First-principles data

* SrAlSiN3 in P21, no. 4: r2SCAN mean distance from N to its 2 nearest neighbours 1.789 Å